{"formula": "Cu₂MnV₃S₈", "sg": "R3m", "xc": "r²SCAN+rVV10", "unit cell volume (hexagonal axes, Z = 3) [Å³]": 707.7, "volume per atom [Å³]": 16.85}
{"formula": "NaErTe2", "sg": "R-3m", "xc": "HSE06", "unit cell volume (hexagonal axes) [Å³]": 381.9, "number of formula units Z": 3}
{"formula": "NbFe₂Te₃", "sg": "P2₁/m", "xc": "rVV10", "cell volume (Z = 2) [Å³]": 288.3}
{"formula": "Mg₆AuIn", "sg": "P4/mmm", "xc": "r²SCAN", "volume of the conventional unit cell (Z = 1) [Å³]": 163.8, "volume per atom [Å³]": 20.48}
{"formula": "BaTb₂NiO₅", "sg": "Immm", "xc": "r²SCAN+rVV10", "unit cell volume (Z = 2) [Å³]": 244.4}
{"formula": "TlCuF₆", "sg": "R3̄", "xc": "r²SCAN+U", "cell volume V (hexagonal axes) [Å³]": 308.6, "number of formula units Z": 3}
{"formula": "LiAl₅S₈", "sg": "F4̄3m", "xc": "r²SCAN", "unit cell volume (56 atoms) [Å³]": 1002}
{"formula": "Ba2Ag3AuZn4", "sg": "P-4m2", "xc": "r²SCAN", "unit-cell volume [Å³]": 231.0, "number of atoms in the cell": 10}